First-principles data

orthorhombic CoCrAs2 (Pmn21, no. 31); r2SCAN + SOC; orbital moments (spins along c, Co): 0.031 μB
tetragonal Fe4VZr3 (P4/mmm, no. 123); r2SCAN + SOC; orbital moments (spins along c, V): -0.026 μB; orbital moments (spins along a, V): -0.032 μB
NbV4Fe5 (P4/mmm); r2SCAN + SOC; orbital moments (spins along a, Nb): -0.006 μB
rhombohedral CuIrCo2Sc4 (R-3m, no. 166); r2SCAN + SOC; orbital moments (spins along a, Co): 0.052 μB
CrF3 (C2/m); r2SCAN + SOC; orbital moments (spins along a, Cr): -0.025 μB
orthorhombic ZnCoSc2 (Cmcm, no. 63); r2SCAN + SOC; orbital moments (spins along c, Co): 0.052 μB; orbital moments (spins along b, Co): 0.051 μB
tetragonal Rh5NiV2 (I4/mmm, no. 139); r2SCAN + SOC; orbital moments (spins along c, V): -0.002 μB; orbital moments (spins along c, Ni): 0.029 μB; orbital moments (spins along a, V): -0.004 μB
trigonal RhMn2O6 (P-31m, no. 162); r2SCAN + SOC; orbital moments (spins along c, Mn): -0.019 μB; orbital moments (spins along c, Rh): -0.013 μB; orbital moments (spins along c, O): -0.001 μB; orbital moments (spins along [1 −1 0], Mn): -0.017 μB; orbital moments (spins along [1 −1 0], Rh): 0.135 μB; orbital moments (spins along [1 −1 0], O): 0.002 μB
rhombohedral V3Ti3Sb2 (R32, no. 155); r2SCAN + SOC; orbital moments (spins along a, V): -0.013 μB
orthorhombic Ir3Mn2Ti (Cmmm, no. 65); r2SCAN + SOC; orbital moments (spins along b, Ti): 0.008 μB; orbital moments (spins along a, Ti): 0.006 μB
CrI3 (C2/m); r2SCAN + SOC; orbital moments (spins along [0.18 0 1], Cr): 0.058 μB; orbital moments (spins along [1 0 0.14], Cr): 0.054 μB
rhombohedral PdNi2CoSc4 (R-3m, no. 166); r2SCAN + SOC; orbital moments (spins along c, Co): 0.045 μB; orbital moments (spins along c, Ni): 0.025 μB; orbital moments (spins along a, Co): 0.046 μB; orbital moments (spins along a, Ni): 0.025 μB